{"compound": "K2DyNpO6", "space_group": "Fm-3m", "method": "r2SCAN shifted to the HSE06 gap", "direct absorption onset at α = 10 μm⁻¹ [eV]": 4.01, "optical absorption coefficient for vertical transitions at a wavelength of 589 nm [per μm]": 0.00, "ideal solar cell efficiency η (thickness L = 0.5 μm, direct absorption) [%]": 0.2}
{"compound": "LaAu3Sc4O12", "space_group": "Im-3", "method": "r2SCAN shifted to the HSE06 gap", "direct absorption onset at α = 10 μm⁻¹ [eV]": 3.91, "optical absorption coefficient for vertical transitions at a wavelength of 589 nm [per μm]": 0.00, "ideal solar cell efficiency η (thickness L = 0.5 μm, direct absorption) [%]": 0.7}